DFT results

compound  symmetry  case  functional  result
Ti3Mn3GeSi2  P-62m  -  r²SCAN  ΔHf -0.62 eV atom⁻¹
Y2TeS2  Immm  at 300 K  r2SCAN+rVV10  phonon frequency below which 50% of the heat is carried for a grain size of 100 nm 76 cm^-1; phonon frequency below which 90% of the heat is carried for a grain size of 100 nm 220 cm^-1
La6Fe2Au  Immm, no. 71  -  r²SCAN  ΔHf -0.09 eV atom⁻¹
ScIn2S4  Imma, no. 74  at 300 K  r²SCAN  cubic-to-harmonic force ratio in percent at classical thermal displacements 24; percentage contribution of four-phonon processes to the scattering of heat-carrying phonons 4; coherence contribution to lattice thermal conductivity in percent 20
alpha-CaF2  -  H in an interstitial position (H_i)  r²SCAN  metastable (+/0) donor level above the valence band 5.06 eV; metastable (0/-) acceptor level above the valence band 4.66 eV
In2SiS3  P-1  (01-1) surface, ending in In over InS, from the bulk band edges  HSE  surface electron affinity 3.11 eV
Sc4TiN5  I4/mmm  -  r²SCAN  one-dimensional rms displacement of Sc atoms at 0 K 0.037 Å; one-dimensional rms displacement of Ti atoms at 0 K 0.042 Å; one-dimensional rms displacement of N atoms at 0 K 0.051 Å
wurtz-stannite Cu2MgSiS4  -  (010) face  r2SCAN+U  specific surface energy 0.27 J m-2